DFT (LDA) run on Ir3Ni [R-3m] finished: volume of the unit cell (hexagonal axes, 12 atoms) = 156.3 Å³
DFT (r2SCAN) run on Ba1 O5 Pb1 Sc2 [P4mm] finished: conventional cell volume = 136.0 Å³, number of atoms in the cell = 9
DFT (r2SCAN) run on Ga3 Nb1 Sc4 [I4/mcm] finished: unit cell volume (32 atoms) = 617.3 Å³, volume per atom = 19.29 Å³
PET-OMat-S (machine-learned potential) run on Bi1 Cu1 I1 P1 [R3m] finished: unit cell volume (hexagonal axes, 12 atoms) = 324.6 Å³
DFT (LDA) run on Co1 Pt2 Sc1 [P4/mmm] finished: unit cell volume = 56.43 Å³, number of formula units Z = 1
PET-OMat-S (machine-learned potential) run on Al1 Co1 Ge1 [P4/nmm] finished: unit cell volume = 90.26 Å³, number of atoms in the cell = 6
hybrid DFT (HSE06) run on beta-MoNi4 finished: volume of the unit cell = 112.4 Å³, number of atoms in the cell = 10
PET-OMAD-S (machine-learned potential) run on Al1 F6 Li1 Na2 [Fm-3m] finished: unit-cell volume (Z = 4) = 430.6 Å³
DFT (r2SCAN) run on Ni1 Y2 Zn1 [P4/mmm] finished: conventional cell volume = 83.36 Å³, number of atoms in the cell = 4
DFT-PBEsol run on ScInC3N6 [R3c] finished: unit-cell volume (hexagonal axes) = 910.0 Å³, number of atoms in the cell = 66, volume per atom = 13.79 Å³
MACE-MPA-0 (machine-learned potential) run on In4Bi [P-3m1] finished: cell volume V (Z = 1) = 144.1 Å³
DFT (r2SCAN) run on AlTaO4 [I41md] finished: conventional cell volume (Z = 4) = 247.4 Å³
r²SCAN+SOC run on CaAg2Se2 [P-3m1] finished: cell volume V = 115.7 Å³, number of atoms in the cell = 5, volume per atom = 23.15 Å³
PET-MAD-S 1.6 (machine-learned potential) run on As1 Ga3 Sb2 [Cm] finished: unit cell volume (12 atoms) = 321.0 Å³
DFT (LDA) run on Cu1 Ni1 P2 Sr2 [P-6m2] finished: unit cell volume = 114.5 Å³, number of formula units Z = 1, volume per atom = 19.08 Å³
DFT (r2SCAN) run on Al1 Ga1 Se4 Zn1 [I-4] finished: volume of the unit cell = 338.9 Å³, number of atoms in the cell = 14
DFT (LDA) run on Zn2SSe [P3m1] finished: unit cell volume (4 atoms) = 80.61 Å³, volume per atom = 20.15 Å³
DFT (r2SCAN) run on Cs1 S6 Ta3 [P63/mcm] finished: unit-cell volume = 523.2 Å³, number of formula units Z = 2, volume per atom = 26.16 Å³
r²SCAN+rVV10 run on Bi1 Ca2 S4 Tl1 [Cmmm] finished: volume of the unit cell (16 atoms) = 396.2 Å³, volume per atom = 24.76 Å³
DFT-PBEsol run on Mo1 N4 W3 [Pm] finished: conventional cell volume = 92.28 Å³, number of formula units Z = 1
DFT-PBE run on Al1 Ni4 Zn3 [Im-3m] finished: cell volume (Z = 2) = 193.4 Å³
r²SCAN0 run on Be1 O32 Sr15 [Cm] finished: unit cell volume = 1332 Å³, number of atoms in the cell = 96
DFT-PBEsol run on K1 La1 O6 Ti2 [P4/mmm] finished: unit-cell volume = 117.9 Å³, number of formula units Z = 1, volume per atom = 11.79 Å³
r²SCAN+rVV10 run on Li4Hg16Zn13Mn2Se32 [Cmm2] finished: unit cell volume (Z = 2) = 3361 Å³
DFT (r2SCAN) run on O8 Sc2 V3 [C2/m] finished: unit cell volume (Z = 2) = 281.8 Å³
PET-MAD-S 1.6+D3(BJ) (machine-learned potential) run on Ba1 Cl1 O2 Y1 [P4mm] finished: unit cell volume = 114.7 Å³, number of atoms in the cell = 5, volume per atom = 22.93 Å³
r²SCAN+rVV10 run on Pb1 Se3 Sr2 [Immm] finished: unit-cell volume = 360.0 Å³, number of formula units Z = 2, volume per atom = 30.00 Å³
DFT (r2SCAN) run on Cr1 La1 N2 [Cmce] finished: unit-cell volume (Z = 8) = 448.6 Å³
BEEF-vdW run on KSnH [P21/m] finished: volume of the unit cell = 176.9 Å³, number of atoms in the cell = 6
DFT (r2SCAN) run on Al5 Rh4 Ti1 [P4/mmm] finished: unit cell volume = 138.0 Å³, number of atoms in the cell = 10
DFT (r2SCAN) run on O8 Si1 Sn1 Zn4 [I-4] finished: unit cell volume = 345.3 Å³, number of formula units Z = 2, volume per atom = 12.33 Å³
r²SCANh run on ErBiO3 [R3c] finished: unit cell volume (hexagonal axes, 30 atoms) = 467.1 Å³, volume per atom = 15.57 Å³